Calculations on TiCoB (#62) with PBE yield a cell volume V (12 atoms) of 124.4 Å³.
With r2SCAN, we obtain for AuZnAs (#129) a unit cell volume (Z = 2) of 116.4 Å³.
With vdW-DF2, we obtain for K₂WO₂F₄ (#12) a unit cell volume of 287.0 Å³ and a number of atoms in the cell of 18.
Calculations on LiCuMg3Ni3O8 (C2/m) with r²SCAN+U yield a cell volume V of 287.0 Å³ and a number of atoms in the cell of 32.
With r²SCAN+rVV10, we obtain for Li₂Cu₃Ge (#166) a volume of the conventional unit cell (hexagonal axes) of 245.2 Å³ and a number of atoms in the cell of 18.
Calculations on defect chalcopyrite HgIn₂Te₄ (#82) with r²SCAN0 yield a unit cell volume (14 atoms) of 499.5 Å³ and a volume per atom of 35.68 Å³.
With r²SCAN+rVV10, we obtain for CrFeCoPb (#216) a volume of the conventional unit cell (16 atoms) of 224.0 Å³.
With r²SCAN+rVV10, we obtain for Sb16TeSe5 (P2/m) a cell volume V of 653.0 Å³ and a number of atoms in the cell of 22.